Formula & Space group & Theory & Remark & Enthalpy of formation [eV per atom] \\
\hline
ScTi$_2$Al$_4$ & I4/mmm & optB88-vdW & - & -0.43 \\
Mn$_2$Si & I4/mmm & OFR2 & - & -0.30 \\
LaAu$_6$In & Pmm2 & r2SCAN & - & -0.40 \\
RhCo3O & Pm-3m & LDA & doubtful: it includes the strain energy of another functional's geometry & -0.14 \\